Calculated properties

r2SCAN gives Mn2Ga2Ge [C2/m] an average energy of a set of vacancies of 0.69 eV.
r2SCAN predicts that Ni2Si [Pnma, No. 62] has an average energy of a set of vacancies of 0.93 eV.